CsMn4AsSe3 (#38) / r2SCAN+rVV10 / magnetic moment per formula unit 0.00 μB